Bi2CoMnO6 in P2_1/c, no. 14
functional: r²SCAN+U
splitting between the lowest and next conduction bands at the conduction band minimum: 1.37 eV
minimum splitting between the top two valence bands near the VBM: 0.00 eV
hole effective mass in the lightest direction: 1.07 m0
largest principal effective mass of holes: 1.74 m0
magnitude of the exchange splitting of the valence band edge: 0.01 eV
VB1–VB2 splitting at the VBM: 0.14 eV